A neutral vacant silicon site in ScCu₂Si [Cmcm, no. 63] (cell size N_atoms = 32) was studied in hybrid DFT (HSE06), where its density of states within about 0.4 eV of the Fermi energy equals 0.334 states/eV per atom.

Hf₂TaTiCr₈ [P4̄m2, no. 115] was studied in DFT (LDA), where its density of states within about 0.4 eV of the Fermi energy equals 0.677 states/eV per atom.

Within DFT (r2SCAN), Nb₃V₂Tl [Cmmm, no. 65] is found to have a density of states within about 0.4 eV of the Fermi energy of 0.899 states/eV per atom and a ΔE_mix vs. Cmmm V₅Tl and Cmmm Nb₅Tl of 68.83 meV atom⁻¹.

Within MVS, a neutral In-on-Pt antisite in Y2Pt2In3 [C2/m] (28-atom cell) is found to have a density of states within about 0.4 eV of the Fermi energy of 0.522 states/eV per atom.

Within AM05, a neutral Zn-on-Pt antisite (site 1 of 3) in Sr2Pt4Zn3Al [P-4m2] (40-atom cell) is found to have a density of states within about 0.4 eV of the Fermi energy of 0.389 states/eV per atom.

Within DFT (r2SCAN), Zr₂SnPt [C2/m, no. 12] (4:4 superlattice) is found to have a density of states within about 0.4 eV of the Fermi energy of 0.604 states/eV per atom.

Within DFT (PBEsol), ordered LaCo₂Si₀.₅Ge₀.₅N [Amm2, no. 38] (spin-polarized, FM) is found to have a density of states within about 0.4 eV of the Fermi energy of 0.798 states/eV per atom, a spin polarization near the Fermi level of 6.15 % and a maximum site-projected spin moment of 0.322 μ_B.

Ti₂AgAu [Pmm2, no. 25] (1:1 superlattice) was studied in AM05, where its density of states within about 0.4 eV of the Fermi energy equals 1.254 states/eV per atom and its spin polarization near the Fermi level equals 3.29 %.

Substitutional titanium on the vanadium site (site 2 of 2) in Ta₂WV₃C₆ [P1̄, no. 2] (1 of 6 replaced) was studied in DFT (PBEsol), where its density of states within about 0.4 eV of the Fermi energy equals 0.411 states/eV per atom.

Within SG4, substitutional nitrogen on the carbon site in Nb₃SiC [Cmcm, no. 63] (1 of 6 replaced) is found to have a density of states within about 0.4 eV of the Fermi energy of 0.443 states/eV per atom.

Within mBEEF, Ti₅B₆ [Cmmm, no. 65] is found to have a density of states within about 0.4 eV of the Fermi energy of 0.440 states/eV per atom.

SnCd₅S₂Se₄ [C2/m, no. 12] (in the SnGe₅S₂Se₄ lattice) was studied in DFT (r2SCAN), where its density of states within about 0.4 eV of the Fermi energy equals 0.064 states/eV per atom.

MnPd [P4/mmm, no. 123] was studied in DFT (PBEsol), where its density of states within about 0.4 eV of the Fermi energy equals 0.517 states/eV per atom and its maximum site-projected spin moment equals 3.662 μ_B. When MnPd (CuAuI type, P4/mmm) is measured, the ordered moment is 4.4 μB (for Mn, 298 K, neutron diffraction).

Within BEEF-vdW, La₃Pd₄Zn₄ [C2/m, no. 12] is found to have a density of states within about 0.4 eV of the Fermi energy of 0.562 states/eV per atom.

Within DFT (r2SCAN), TiTaV₂Ge₂ [P4mm, no. 99] is found to have a density of states within about 0.4 eV of the Fermi energy of 0.470 states/eV per atom.

B2 CoSi (non-spin-polarized) was studied in MN15-L, where its density of states within about 0.4 eV of the Fermi energy equals 0.859 states/eV per atom.

A neutral Te vacancy (next to 1 Hf and 2 Ti) in a sheet of Hf2TiSe4Te2 (27-atom cell) was studied in MS-PBEl, where its density of states within about 0.4 eV of the Fermi energy equals 0.376 states/eV per atom.

Within hybrid DFT (HSE06), Pb substituting for Ta (7-fold site) in Ta3B4 [Immm] (1 in 15) is found to have a density of states within about 0.4 eV of the Fermi energy of 0.236 states/eV per atom.

Within hybrid DFT (HSE06), a neutral Si vacancy (next to 2 Pt, 1 Si and 6 Ti) in Ti3Pt4Si4 [C2/m] (33-atom cell) is found to have a density of states within about 0.4 eV of the Fermi energy of 0.306 states/eV per atom.

Y₂Zn₂Pb [P4/mbm, no. 127] was studied in DFT (r2SCAN), where its density of states within about 0.4 eV of the Fermi energy equals 0.476 states/eV per atom.

Substitutional bismuth on the niobium site (site 1 of 2) in ordered NbW₀.₅Mo₀.₅S₄ [Pm, no. 6] (1 of 4 replaced) was studied in rev-vdW-DF2, where its density of states within about 0.4 eV of the Fermi energy equals 0.402 states/eV per atom.

Pd substituting for Pt in BaPtGe3 [I4mm] (1 in 5) was studied in optB88-vdW, where its density of states within about 0.4 eV of the Fermi energy equals 0.348 states/eV per atom.

C₂H₆Cu [P2₁/c, no. 14] was studied in DFT (LDA), where its density of states within about 0.4 eV of the Fermi energy equals 0.084 states/eV per atom.

Within DFT (PBEsol), AgCuAuI₂Br₂ [Ama2, no. 40] is found to have a density of states within about 0.4 eV of the Fermi energy of 0.714 states/eV per atom and an E − E(C2 ordering) of 8.503 meV atom⁻¹.

BaFeO₂H [P4/mmm, no. 123] (↑↑ spin arrangement) was studied in DFT (LDA), where its density of states within about 0.4 eV of the Fermi energy equals 0.427 states/eV per atom, its spin polarization near the Fermi level equals -48.77 % and its maximum site-projected spin moment equals 2.233 μ_B.

A neutral vacant cesium site in Cs₂IrClBr₅ [I4mm, no. 107] (cell size N_atoms = 36) was studied in MS-B86bl, where its density of states within about 0.4 eV of the Fermi energy equals 0.642 states/eV per atom, its spin polarization near the Fermi level equals -48.47 %, its net spin magnetization integrated over the cell equals 5 μ_B and its maximum site-projected spin moment equals 0.735 μ_B.

A neutral Ru vacancy (next to 4 Al, 1 Nb and 3 Ti) in Ti2NbRu6Al3 [C2/m] (24-atom cell) was studied in MVS, where its density of states within about 0.4 eV of the Fermi energy equals 0.604 states/eV per atom.

I substituting for Se (site 2 of 4) in TaMo4S6Se4 [Cm] (1 in 8) was studied in rev-vdW-DF2, where its density of states within about 0.4 eV of the Fermi energy equals 0.163 states/eV per atom.

Mg₂TiNb₂In [Cm, no. 8] (2:2 superlattice) was studied in v2-sregTM, where its density of states within about 0.4 eV of the Fermi energy equals 0.804 states/eV per atom.

Within PBEsol+SOC, Gd₄Fe₃ReSi₄ [I4̄2m, no. 121] is found to have a density of states within about 0.4 eV of the Fermi energy of 0.978 states/eV per atom, a maximum site-projected spin moment of 6.822 μ_B and a maximum absolute site-resolved orbital moment m_orb of 0.030 μ_B.

Within r²SCAN-L, Co₂PtPd [P4/mmm, no. 123] (spins antiparallel between neighbouring (100) planes) is found to have a density of states within about 0.4 eV of the Fermi energy of 1.122 states/eV per atom and a maximum site-projected spin moment of 1.901 μ_B.

Within DFT (PBEsol), Ti₃VO₆ [Pm, no. 6] is found to have a density of states within about 0.4 eV of the Fermi energy of 0.449 states/eV per atom, a spin polarization near the Fermi level of -0.79 % and a maximum site-projected spin moment of 0.177 μ_B.